Calculated properties

Ti-Co-Pt-Al compound TiCoPtAl (P4<sub>2</sub>22) | HSE06 | E<sub>f</sub>: -0.61 eV per atom
Sc-Ag-Al compound Sc<sub>2</sub>Ag<sub>2</sub>Al (Cmmm) | r²SCAN | E<sub>f</sub>: -0.31 eV per atom